Calculated properties

Formula & Symmetry & Functional & Unit cell volume (Z = 8) [Å³] \\
\hline
C15 Mo$_2$Zr & No. 227 & PET-OMAD-S (machine-learned potential) & 427.0 \\